Simulation summary

## magnesium zinc oxide Mg$_{5}$ZnO$_{6}$ [C2/m]
PBE results
cell length a: 13.14 Å
b-axis length: 3.019 Å
c-axis length: 6.032 Å
density: 4.033 g/cm3
average nearest-neighbor distance ⟨d$_{NN}$⟩: 2.124 Å
interaxial angle β in the conventional cell: 103.3 degrees

## Ca2ZnN2 [I4/mmm]
PBEsol results
Debye temperature from elastic constants: 478.6 K

## AlSiTe$_{3}$ [P-31m]
r2SCAN+rVV10 results
calculated Kane energy at the minimum direct band gap: 0.00 eV
calculated optical absorption edge minus bandgap: 0.40 eV

## magnesium aluminum fluoride MgAlF$_{5}$ [C2/c]
r2SCAN, with faces that a learned potential relaxed and DFT didn't results
formation energy of a 5 nm nanoparticle from MLIP-relaxed slabs (no DFT relaxation): -3.740 eV/atom

## Mg5Rh8As3 [Pm-3m]
r²SCAN results
net magnetic moment μ: 0.00 μB/atom

## Hf2Ge [I4/mcm]
LDA results
density of states within about 0.2 eV of the Fermi energy: 0.397 states/eV per atom

## ZnSnSb2 [I-42d]
r²SCAN results
ΔH$_{f}$: -0.11 eV/atom

## Ca3P3N7 [P2/c]
r²SCAN results
density: 3.22 g/cm3
ΔE vs. competing phases: 16 meV/atom
cohesive energy E$_{c}$: 5.00 eV/atom

## SrRu$_{6}$BAs$_{3}$ [P-6m2]
PBE results
density: 9.30 g/cm3
ΔE vs. competing phases: 240 meV/atom
cohesive energy E$_{c}$: 5.38 eV/atom
N(E$_{F}$): 1.00 per eV per atom

## ordered Hf$_{0.75}$Zr$_{0.25}$O$_{2}$ [Pmm2]
PBEsol results
cell length a: 3.572 Å
b-axis length: 7.142 Å
c-axis length: 5.169 Å
density: 9.504 g/cm3
average nearest-neighbor distance ⟨d$_{NN}$⟩: 2.064 Å

## BeZnSeTe [R3m], biaxially strained by -3% in the (0001) plane
PBEsol results
mean atomic volume: 21.2 Å³ per atom

## ScTeCl [C2/m]
r2SCAN+rVV10 results
density: 3.96 g/cm3
ΔE vs. competing phases: 58 meV/atom
cohesive energy E$_{c}$: 4.53 eV/atom

## calcium zinc phosphide CaZn$_{2}$P$_{2}$ [P-3m1]
a calculation of effective masses (r2SCAN on HSE06's structure, without spin-orbit coupling) results
averaged hole mass from the r2SCAN meta-GGA: 0.39 mₑ
electron DOS mass: 1.20 mₑ
lightest principal electron mass: 0.25 mₑ
maximum directional electron effective mass: 1.32 mₑ
energy separation to the next conduction band at the CBM: 2.11 eV
valence-band DOS effective mass: 0.72 mₑ

## CaCoN [P42/mmc]
r2SCAN+rVV10 results
mean atomic volume: 14.7 Å³ per atom

## cesium magnesium phosphide CsMgP [P4/nmm]
r2SCAN+rVV10 results
CBM effective mass: 0.49 mₑ

## calcium magnesium silicide Ca$_{3}$MgSi$_{2}$ [P2$_{1}$/m]
r2SCAN+rVV10 results
ΔH$_{f}$: -0.52 eV/atom